Calculated properties

| formula | symmetry | method | result |
|---|---|---|---|
| Mg7Rh2Sn2 | Immm | r2SCAN meta-GGA | rhodium 4d density of states at the Fermi energy per eV per rhodium atom 0.34; tin 5s density of states at the Fermi energy per eV per tin atom 0.035; tin 5p density of states at the Fermi energy per eV per tin atom 0.51 |
| La2MnNiGe4 | Amm2 | r2SCAN meta-GGA | lanthanum 5d density of states at the Fermi energy per eV per lanthanum atom 0.43; lanthanum 4f density of states at the Fermi energy per eV per lanthanum atom 0.10; manganese 3d density of states at the Fermi energy per eV per manganese atom 0.79; nickel 3d density of states at the Fermi energy per eV per nickel atom 0.54; germanium 4s density of states at the Fermi energy per eV per germanium atom 0.048; germanium 4p density of states at the Fermi energy per eV per germanium atom 0.27 |
| Rh5VZn2 | I4/mmm, #139 | r2SCAN meta-GGA | vanadium 3d density of states at the Fermi energy per eV per vanadium atom 0.92; rhodium 4d density of states at the Fermi energy per eV per rhodium atom 0.55; zinc 3d density of states at the Fermi energy per eV per zinc atom 0.017 |
| CCo2Ge2Sc2 | C2/m, #12 | r2SCAN meta-GGA | scandium 3d density of states at the Fermi energy per eV per scandium atom 0.66; cobalt 3d density of states at the Fermi energy per eV per cobalt atom 0.82; germanium 4s density of states at the Fermi energy per eV per germanium atom 0.016; germanium 4p density of states at the Fermi energy per eV per germanium atom 0.22; carbon 2p density of states at the Fermi energy per eV per carbon atom 0.22 |
| Fe4PtRh5 | P4/mmm, #123 | r2SCAN meta-GGA | iron 3d density of states at the Fermi energy per eV per iron atom 0.64; rhodium 4d density of states at the Fermi energy per eV per rhodium atom 0.31; platinum 5d density of states at the Fermi energy per eV per platinum atom 0.60 |
| Au2SnSb | P4/mmm | r2SCAN meta-GGA | gold 5d density of states at the Fermi energy per eV per gold atom 0.11; tin 5s density of states at the Fermi energy per eV per tin atom 0.061; tin 5p density of states at the Fermi energy per eV per tin atom 0.62; antimony 5s density of states at the Fermi energy per eV per antimony atom 0.044; antimony 5p density of states at the Fermi energy per eV per antimony atom 0.59 |
| In3PdSn2Sr3 | P-62m, #189 | r2SCAN meta-GGA | strontium 4d density of states at the Fermi energy per eV per strontium atom 0.31; palladium 4d density of states at the Fermi energy per eV per palladium atom 0.16; indium 5s density of states at the Fermi energy per eV per indium atom 0.10; indium 5p density of states at the Fermi energy per eV per indium atom 0.36; tin 5s density of states at the Fermi energy per eV per tin atom 0.023; tin 5p density of states at the Fermi energy per eV per tin atom 0.40 |
| CaRhGa4 | Cmcm | r2SCAN meta-GGA | calcium 3d density of states at the Fermi energy per eV per calcium atom 0.32; rhodium 4d density of states at the Fermi energy per eV per rhodium atom 0.40; gallium 4s density of states at the Fermi energy per eV per gallium atom 0.051; gallium 4p density of states at the Fermi energy per eV per gallium atom 0.30 |
| BaN3V | Cmcm, #63 | r2SCAN meta-GGA | barium 5d density of states at the Fermi energy per eV per barium atom 0.023; vanadium 3d density of states at the Fermi energy per eV per vanadium atom 0.42; nitrogen 2p density of states at the Fermi energy per eV per nitrogen atom 0.051 |
| Ta2NiIr | P4/mmm | r2SCAN meta-GGA | tantalum 5d density of states at the Fermi energy per eV per tantalum atom 0.83; nickel 3d density of states at the Fermi energy per eV per nickel atom 0.51; iridium 5d density of states at the Fermi energy per eV per iridium atom 0.38 |
| AgGa4La2Ni3 | P-4m2, #115 | r2SCAN meta-GGA | lanthanum 5d density of states at the Fermi energy per eV per lanthanum atom 0.90; lanthanum 4f density of states at the Fermi energy per eV per lanthanum atom 0.088; nickel 3d density of states at the Fermi energy per eV per nickel atom 0.64; silver 4d density of states at the Fermi energy per eV per silver atom 0.097; gallium 4s density of states at the Fermi energy per eV per gallium atom 0.048; gallium 4p density of states at the Fermi energy per eV per gallium atom 0.65 |
| HfSi2Y2 | P4/mbm, #127 | r2SCAN meta-GGA | yttrium 4d density of states at the Fermi energy per eV per yttrium atom 0.75; hafnium 5d density of states at the Fermi energy per eV per hafnium atom 1.55; silicon 3p density of states at the Fermi energy per eV per silicon atom 0.22 |
| AuGaTi | Immm, #71 | r2SCAN meta-GGA | titanium 3d density of states at the Fermi energy per eV per titanium atom 0.98; gold 5d density of states at the Fermi energy per eV per gold atom 0.086; gallium 4s density of states at the Fermi energy per eV per gallium atom 0.014; gallium 4p density of states at the Fermi energy per eV per gallium atom 0.16 |
| Ru3RhAl4 | I4/mmm | r2SCAN meta-GGA | ruthenium 4d density of states at the Fermi energy per eV per ruthenium atom 1.06; rhodium 4d density of states at the Fermi energy per eV per rhodium atom 0.35; aluminum 3p density of states at the Fermi energy per eV per aluminum atom 0.14 |
| Au3Ca2Mg5 | Cmc2_1, #36 | r2SCAN meta-GGA | calcium 3d density of states at the Fermi energy per eV per calcium atom 0.58; gold 5d density of states at the Fermi energy per eV per gold atom 0.041 |
| Al3Au4Ca2Ge | P-4m2, #115 | r2SCAN meta-GGA | calcium 3d density of states at the Fermi energy per eV per calcium atom 0.37; gold 5d density of states at the Fermi energy per eV per gold atom 0.092; aluminum 3p density of states at the Fermi energy per eV per aluminum atom 0.48; germanium 4s density of states at the Fermi energy per eV per germanium atom 0.060; germanium 4p density of states at the Fermi energy per eV per germanium atom 0.27 |
| Ga2NbV2 | C2/m, #12 | r2SCAN meta-GGA | niobium 4d density of states at the Fermi energy per eV per niobium atom 0.49; vanadium 3d density of states at the Fermi energy per eV per vanadium atom 0.80; gallium 4s density of states at the Fermi energy per eV per gallium atom 0.012; gallium 4p density of states at the Fermi energy per eV per gallium atom 0.11 |
| Se4Y2Yb | Pnma, #62 | r2SCAN+rVV10 | ytterbium 5d density of states at the Fermi energy per eV per ytterbium atom 0.007; ytterbium 4f density of states at the Fermi energy per eV per ytterbium atom 2.62; yttrium 4d density of states at the Fermi energy per eV per yttrium atom 0.011; selenium 4p density of states at the Fermi energy per eV per selenium atom 0.005 |
| GeMo2V | P4_2/mmc, #131 | r2SCAN meta-GGA | vanadium 3d density of states at the Fermi energy per eV per vanadium atom 0.82; molybdenum 4d density of states at the Fermi energy per eV per molybdenum atom 0.48; germanium 4s density of states at the Fermi energy per eV per germanium atom 0.010; germanium 4p density of states at the Fermi energy per eV per germanium atom 0.089 |
| AgPd4Sb | C2/m, #12 | r2SCAN meta-GGA | palladium 4d density of states at the Fermi energy per eV per palladium atom 0.32; silver 4d density of states at the Fermi energy per eV per silver atom 0.075; antimony 5s density of states at the Fermi energy per eV per antimony atom 0.096; antimony 5p density of states at the Fermi energy per eV per antimony atom 0.50 |
| Co2HfZr | P4/mmm, #123 | r2SCAN meta-GGA | hafnium 5d density of states at the Fermi energy per eV per hafnium atom 0.51; zirconium 4d density of states at the Fermi energy per eV per zirconium atom 0.60; cobalt 3d density of states at the Fermi energy per eV per cobalt atom 0.16 |
| Ni5Rh2Pd2 | P-1 | r2SCAN meta-GGA | nickel 3d density of states at the Fermi energy per eV per nickel atom 1.10; rhodium 4d density of states at the Fermi energy per eV per rhodium atom 0.87; palladium 4d density of states at the Fermi energy per eV per palladium atom 0.58 |
| AuLa2Rh | R-3m, #166 | r2SCAN meta-GGA | lanthanum 5d density of states at the Fermi energy per eV per lanthanum atom 0.57; lanthanum 4f density of states at the Fermi energy per eV per lanthanum atom 0.064; rhodium 4d density of states at the Fermi energy per eV per rhodium atom 0.075; gold 5d density of states at the Fermi energy per eV per gold atom 0.031 |
| As3PZr4 | P-3m1, #164 | r2SCAN meta-GGA | zirconium 4d density of states at the Fermi energy per eV per zirconium atom 0.52; arsenic 4s density of states at the Fermi energy per eV per arsenic atom 0.004; arsenic 4p density of states at the Fermi energy per eV per arsenic atom 0.047; phosphorus 3p density of states at the Fermi energy per eV per phosphorus atom 0.033 |
| Ag3Al2Sr | Cmcm, #63 | r2SCAN meta-GGA | strontium 4d density of states at the Fermi energy per eV per strontium atom 0.57; silver 4d density of states at the Fermi energy per eV per silver atom 0.048; aluminum 3p density of states at the Fermi energy per eV per aluminum atom 0.38 |
| Sc11Rh4In9 | Cmmm | r2SCAN meta-GGA | scandium 3d density of states at the Fermi energy per eV per scandium atom 0.61; rhodium 4d density of states at the Fermi energy per eV per rhodium atom 0.19; indium 5s density of states at the Fermi energy per eV per indium atom 0.018; indium 5p density of states at the Fermi energy per eV per indium atom 0.23 |
| AgAu2CaZn2 | P-3m1, #164 | r2SCAN meta-GGA | calcium 3d density of states at the Fermi energy per eV per calcium atom 0.34; silver 4d density of states at the Fermi energy per eV per silver atom 0.037; gold 5d density of states at the Fermi energy per eV per gold atom 0.049; zinc 3d density of states at the Fermi energy per eV per zinc atom 0.005 |
| Al7NiY2 | I4_1md, #109 | r2SCAN meta-GGA | yttrium 4d density of states at the Fermi energy per eV per yttrium atom 0.40; nickel 3d density of states at the Fermi energy per eV per nickel atom 0.17; aluminum 3p density of states at the Fermi energy per eV per aluminum atom 0.14 |
| La2LuSi2 | P4/mbm | r2SCAN meta-GGA | lanthanum 5d density of states at the Fermi energy per eV per lanthanum atom 0.87; lanthanum 4f density of states at the Fermi energy per eV per lanthanum atom 0.083; lutetium 5d density of states at the Fermi energy per eV per lutetium atom 1.06; lutetium 4f density of states at the Fermi energy per eV per lutetium atom 0.001; silicon 3p density of states at the Fermi energy per eV per silicon atom 0.21 |
| Al3GeLa2 | Pmm2, #25 | r2SCAN meta-GGA | lanthanum 5d density of states at the Fermi energy per eV per lanthanum atom 0.72; lanthanum 4f density of states at the Fermi energy per eV per lanthanum atom 0.057; aluminum 3p density of states at the Fermi energy per eV per aluminum atom 0.18; germanium 4s density of states at the Fermi energy per eV per germanium atom 0.007; germanium 4p density of states at the Fermi energy per eV per germanium atom 0.098 |
| N8Na4Np3Pa | R-3m, #166 | r2SCAN meta-GGA | protactinium 6d density of states at the Fermi energy per eV per protactinium atom 0.029; protactinium 5f density of states at the Fermi energy per eV per protactinium atom 0.090; neptunium 6d density of states at the Fermi energy per eV per neptunium atom 0.056; neptunium 5f density of states at the Fermi energy per eV per neptunium atom 0.57; nitrogen 2p density of states at the Fermi energy per eV per nitrogen atom 0.039 |
| FeTa14W | Cmmm, #65 | r2SCAN meta-GGA | tantalum 5d density of states at the Fermi energy per eV per tantalum atom 0.87; tungsten 5d density of states at the Fermi energy per eV per tungsten atom 0.62; iron 3d density of states at the Fermi energy per eV per iron atom 0.97 |